Formula & Space group & System & Method & Level depth from the CBM (E$_{CBM}$ − E) [eV] & Lattice deformation energy [eV] \\
\hline
LaMg2NbN4 & Pmn21 & self-trapped electron & r2SCAN & 0.59 & 0.59 \\